With r²SCAN+rVV10, we obtain for non-crystalline Zn–Sn–O (22 at.% Zn, 18.7 at.% Sn and 59.3 at.% O) (remark: a learned potential made the glass; this method failed its lab check; its conductivities tend to be low) a thermal conductivity at 600 K from Allen-Feldman theory of 0.937 W m-1 K-1.
With r²SCAN+rVV10, we obtain for non-crystalline Si–P–La–O (25.9 at.% Si, 4 at.% P, 3.3 at.% La and 66.8 at.% O) (remark: a learned potential made the glass; this method failed its lab check; its conductivities tend to be low) a thermal conductivity at 600 K from Allen-Feldman theory of 0.909 W m-1 K-1.
With r²SCAN+rVV10, we obtain for non-crystalline Si–Al–Hf–O–N (14.5 at.% Si, 11.2 at.% Al, 10.5 at.% Hf, 57.4 at.% O and 6.4 at.% N) (remark: a learned potential made the glass; this method failed its lab check; its conductivities tend to be low) a thermal conductivity at 600 K from Allen-Feldman theory of 0.919 W m-1 K-1.
Calculations on non-crystalline Al–Si–B–Zr–O (18 at.% Al, 9 at.% Si, 7.1 at.% B, 3.4 at.% Zr and 62.5 at.% O) with r²SCAN+rVV10 (remark: a learned potential made the glass; this method failed its lab check; its conductivities tend to be low) yield a thermal conductivity at 600 K from Allen-Feldman theory of 1.14 W m-1 K-1.
With r²SCAN+rVV10, we obtain for amorphous Si86B14 oxide (remark: a learned potential made the glass; this method failed its lab check; its conductivities tend to be low) a thermal conductivity at 100 K from Allen-Feldman theory of 0.437 W m-1 K-1, a thermal conductivity at 150 K from Allen-Feldman theory of 0.605 W m-1 K-1, a thermal conductivity at 200 K from Allen-Feldman theory of 0.723 W m-1 K-1, a thermal conductivity at 250 K from Allen-Feldman theory of 0.810 W m-1 K-1, a thermal conductivity at 400 K from Allen-Feldman theory of 0.967 W m-1 K-1 and a thermal conductivity at 500 K from Allen-Feldman theory of 1.03 W m-1 K-1.
Calculations on amorphous Si23Te51Se26 with r²SCAN+rVV10 (remark: a learned potential made the glass; this method failed its lab check; its conductivities tend to be low) yield a thermal conductivity at 100 K from Allen-Feldman theory of 0.105 W m-1 K-1, a thermal conductivity at 150 K from Allen-Feldman theory of 0.110 W m-1 K-1, a thermal conductivity at 200 K from Allen-Feldman theory of 0.112 W m-1 K-1, a thermal conductivity at 250 K from Allen-Feldman theory of 0.114 W m-1 K-1, a thermal conductivity at 400 K from Allen-Feldman theory of 0.116 W m-1 K-1 and a thermal conductivity at 500 K from Allen-Feldman theory of 0.116 W m-1 K-1.
With r²SCAN+rVV10, we obtain for non-crystalline Si–Y–Mg–Al–O–N (20.6 at.% Si, 8.3 at.% Y, 6.7 at.% Mg, 4 at.% Al, 48.3 at.% O and 12.1 at.% N) (remark: a learned potential made the glass; this method failed its lab check; its conductivities tend to be low) a thermal conductivity at 100 K from Allen-Feldman theory of 0.449 W m-1 K-1, a thermal conductivity at 150 K from Allen-Feldman theory of 0.648 W m-1 K-1, a thermal conductivity at 200 K from Allen-Feldman theory of 0.789 W m-1 K-1, a thermal conductivity at 250 K from Allen-Feldman theory of 0.888 W m-1 K-1, a thermal conductivity at 400 K from Allen-Feldman theory of 1.06 W m-1 K-1 and a thermal conductivity at 500 K from Allen-Feldman theory of 1.11 W m-1 K-1.
Calculations on non-crystalline SbTeSe (atomic ratio Sb:Te:Se = 20:43:37) with r²SCAN+rVV10 (remark: a learned potential made the glass; this method failed its lab check; its conductivities tend to be low) yield a thermal conductivity at 600 K from Allen-Feldman theory of 0.152 W m-1 K-1.
With r²SCAN+rVV10, we obtain for non-crystalline SbS (remark: a learned potential made the glass; this method failed its lab check; its conductivities tend to be low) a thermal conductivity at 100 K from Allen-Feldman theory of 0.152 W m-1 K-1, a thermal conductivity at 150 K from Allen-Feldman theory of 0.169 W m-1 K-1, a thermal conductivity at 200 K from Allen-Feldman theory of 0.178 W m-1 K-1, a thermal conductivity at 250 K from Allen-Feldman theory of 0.182 W m-1 K-1, a thermal conductivity at 400 K from Allen-Feldman theory of 0.188 W m-1 K-1 and a thermal conductivity at 500 K from Allen-Feldman theory of 0.189 W m-1 K-1.
Calculations on non-crystalline GeAsSe (atomic ratio Ge:As:Se = 42:27:31) with r²SCAN+rVV10 (remark: a learned potential made the glass; this method failed its lab check; its conductivities tend to be low) yield a thermal conductivity at 100 K from Allen-Feldman theory of 0.183 W m-1 K-1, a thermal conductivity at 150 K from Allen-Feldman theory of 0.197 W m-1 K-1, a thermal conductivity at 200 K from Allen-Feldman theory of 0.203 W m-1 K-1, a thermal conductivity at 250 K from Allen-Feldman theory of 0.206 W m-1 K-1, a thermal conductivity at 400 K from Allen-Feldman theory of 0.210 W m-1 K-1 and a thermal conductivity at 500 K from Allen-Feldman theory of 0.211 W m-1 K-1.
Calculations on non-crystalline GeTeSe (atomic ratio Ge:Te:Se = 22:46:32) with r²SCAN+rVV10 (remark: a learned potential made the glass; this method failed its lab check; its conductivities tend to be low) yield a thermal conductivity at 100 K from Allen-Feldman theory of 0.119 W m-1 K-1, a thermal conductivity at 150 K from Allen-Feldman theory of 0.123 W m-1 K-1, a thermal conductivity at 200 K from Allen-Feldman theory of 0.125 W m-1 K-1, a thermal conductivity at 250 K from Allen-Feldman theory of 0.126 W m-1 K-1, a thermal conductivity at 400 K from Allen-Feldman theory of 0.127 W m-1 K-1 and a thermal conductivity at 500 K from Allen-Feldman theory of 0.127 W m-1 K-1.
With r²SCAN+rVV10, we obtain for amorphous Ge25Se60Te15 (remark: a learned potential made the glass; this method failed its lab check; its conductivities tend to be low) a thermal conductivity at 600 K from Allen-Feldman theory of 0.135 W m-1 K-1.
Calculations on non-crystalline GeTeSe (atomic ratio Ge:Te:Se = 31:56:13) with r²SCAN+rVV10 (remark: a learned potential made the glass; this method failed its lab check; its conductivities tend to be low) yield a thermal conductivity at 600 K from Allen-Feldman theory of 0.136 W m-1 K-1.
Calculations on amorphous Sn42Zn27Al25Ga6 oxide with r²SCAN+rVV10 (remark: a learned potential made the glass; this method failed its lab check; its conductivities tend to be low) yield a thermal conductivity at 100 K from Allen-Feldman theory of 0.419 W m-1 K-1, a thermal conductivity at 150 K from Allen-Feldman theory of 0.569 W m-1 K-1, a thermal conductivity at 200 K from Allen-Feldman theory of 0.677 W m-1 K-1, a thermal conductivity at 250 K from Allen-Feldman theory of 0.754 W m-1 K-1, a thermal conductivity at 400 K from Allen-Feldman theory of 0.879 W m-1 K-1 and a thermal conductivity at 500 K from Allen-Feldman theory of 0.918 W m-1 K-1.
Calculations on non-crystalline Ge–Zn–Al–O (19.6 at.% Ge, 15.7 at.% Zn, 3.9 at.% Al and 60.8 at.% O) with r²SCAN+rVV10 (remark: a learned potential made the glass; this method failed its lab check; its conductivities tend to be low) yield a thermal conductivity at 600 K from Allen-Feldman theory of 0.841 W m-1 K-1.
With r²SCAN+rVV10, we obtain for non-crystalline Si–O–N (38 at.% Si, 34.1 at.% O and 27.9 at.% N) (remark: a learned potential made the glass; this method failed its lab check; its conductivities tend to be low) a thermal conductivity at 100 K from Allen-Feldman theory of 0.428 W m-1 K-1, a thermal conductivity at 150 K from Allen-Feldman theory of 0.659 W m-1 K-1, a thermal conductivity at 200 K from Allen-Feldman theory of 0.833 W m-1 K-1, a thermal conductivity at 250 K from Allen-Feldman theory of 0.966 W m-1 K-1, a thermal conductivity at 400 K from Allen-Feldman theory of 1.21 W m-1 K-1 and a thermal conductivity at 500 K from Allen-Feldman theory of 1.30 W m-1 K-1.
With r²SCAN+rVV10, we obtain for amorphous In89Hf11 oxide (remark: a learned potential made the glass; this method failed its lab check; its conductivities tend to be low) a thermal conductivity at 600 K from Allen-Feldman theory of 0.893 W m-1 K-1.
Calculations on non-crystalline Si–Ca–O–N (25.3 at.% Si, 13.1 at.% Ca, 57.3 at.% O and 4.3 at.% N) with r²SCAN+rVV10 (remark: a learned potential made the glass; this method failed its lab check; its conductivities tend to be low) yield a thermal conductivity at 600 K from Allen-Feldman theory of 0.974 W m-1 K-1.
With r²SCAN+rVV10, we obtain for amorphous Al49P30B21 oxide (remark: a learned potential made the glass; this method failed its lab check; its conductivities tend to be low) a thermal conductivity at 100 K from Allen-Feldman theory of 0.405 W m-1 K-1, a thermal conductivity at 150 K from Allen-Feldman theory of 0.563 W m-1 K-1, a thermal conductivity at 200 K from Allen-Feldman theory of 0.678 W m-1 K-1, a thermal conductivity at 250 K from Allen-Feldman theory of 0.762 W m-1 K-1, a thermal conductivity at 400 K from Allen-Feldman theory of 0.912 W m-1 K-1 and a thermal conductivity at 500 K from Allen-Feldman theory of 0.966 W m-1 K-1.
With r²SCAN+rVV10, we obtain for non-crystalline Ta–Ge–Ti–O (22 at.% Ta, 5 at.% Ge, 2.7 at.% Ti and 70.3 at.% O) (remark: a learned potential made the glass; this method failed its lab check; its conductivities tend to be low) a thermal conductivity at 600 K from Allen-Feldman theory of 0.777 W m-1 K-1.
Calculations on non-crystalline Y2O3 with r²SCAN+rVV10 (remark: a learned potential made the glass; this method failed its lab check; its conductivities tend to be low) yield a thermal conductivity at 100 K from Allen-Feldman theory of 0.506 W m-1 K-1, a thermal conductivity at 150 K from Allen-Feldman theory of 0.686 W m-1 K-1, a thermal conductivity at 200 K from Allen-Feldman theory of 0.801 W m-1 K-1, a thermal conductivity at 250 K from Allen-Feldman theory of 0.875 W m-1 K-1, a thermal conductivity at 400 K from Allen-Feldman theory of 0.980 W m-1 K-1 and a thermal conductivity at 500 K from Allen-Feldman theory of 1.01 W m-1 K-1.
With r²SCAN+rVV10, we obtain for non-crystalline SiB7.5N1.5 (density 2.356 g/cm³) (remark: a learned potential made the glass; this method failed its lab check; its conductivities tend to be low) a thermal conductivity at 600 K from Allen-Feldman theory of 1.65 W m-1 K-1.
Calculations on non-crystalline In–Si–O (32.1 at.% In, 6.6 at.% Si and 61.3 at.% O) with r²SCAN+rVV10 (remark: a learned potential made the glass; this method failed its lab check; its conductivities tend to be low) yield a thermal conductivity at 100 K from Allen-Feldman theory of 0.414 W m-1 K-1, a thermal conductivity at 150 K from Allen-Feldman theory of 0.535 W m-1 K-1, a thermal conductivity at 200 K from Allen-Feldman theory of 0.615 W m-1 K-1, a thermal conductivity at 250 K from Allen-Feldman theory of 0.670 W m-1 K-1, a thermal conductivity at 400 K from Allen-Feldman theory of 0.752 W m-1 K-1 and a thermal conductivity at 500 K from Allen-Feldman theory of 0.777 W m-1 K-1.
Calculations on non-crystalline Si:H (73 at.% Si and 27 at.% H, density 2.068 g/cm³) with r²SCAN+rVV10 (remark: a learned potential made the glass; this method failed its lab check; its conductivities tend to be low) yield a thermal conductivity at 100 K from Allen-Feldman theory of 0.340 W m-1 K-1, a thermal conductivity at 150 K from Allen-Feldman theory of 0.436 W m-1 K-1, a thermal conductivity at 200 K from Allen-Feldman theory of 0.493 W m-1 K-1, a thermal conductivity at 250 K from Allen-Feldman theory of 0.529 W m-1 K-1, a thermal conductivity at 400 K from Allen-Feldman theory of 0.577 W m-1 K-1 and a thermal conductivity at 500 K from Allen-Feldman theory of 0.591 W m-1 K-1.